Calculated properties

r2SCAN meta-GGA run on monoclinic Mg4Te3S (Cm) finished: unit cell volume (16 atoms) = 490.5 Å³
DFT-LDA run on trigonal KNaZn2As2 (P-3m1) finished: unit cell volume (6 atoms) = 133.7 Å³, volume per atom = 22.29 Å³
r2SCAN meta-GGA run on tetragonal Li2Ag4S3 (I-42m) finished: unit cell volume = 366.8 Å³, number of formula units Z = 2
DFT-LDA run on BaAl2O4 (P6322) finished: unit cell volume = 200.9 Å³, number of formula units Z = 2
r2SCAN meta-GGA run on monoclinic Zr2Ta3Si4 (P2_1/c) finished: unit cell volume = 297.0 Å³, number of atoms in the cell = 18, volume per atom = 16.50 Å³
optB88-vdW run on orthorhombic La2Sc2HfZrPt4 (C222) finished: unit cell volume = 463.7 Å³, number of formula units Z = 2
DFT (PBEsol) run on Mo5B6 (Cmmm) finished: unit cell volume = 214.1 Å³, number of atoms in the cell = 22
PET-OMat-S (machine-learned potential) run on monoclinic Zn6STe5 (Cm) finished: unit cell volume = 669.6 Å³, number of formula units Z = 2